the study of adsorption in HSE06 (starting from r2SCAN+rVV10's structures) predicts that stannite Cu<sub>2</sub>CdSnS<sub>4</sub>(1 0 2) surface has a ΔE_O* (HSE06) of 2.65 eV, a ΔE_S* (HSE06) of 0.63 eV and an E<sub>ads</sub>(O) − E<sub>ads</sub>(S) (HSE06) of 2.02 eV.